[r²SCAN] PrEr3S6 in P21/m, no. 11: ΔE_f = -2.42 eV atom⁻¹
[r2SCAN+rVV10] Ba2OS in Pnma: energy above the convex hull = 129 meV per atom, cohesive energy = 5.10 eV atom⁻¹, density ρ = 4.51 g cm⁻³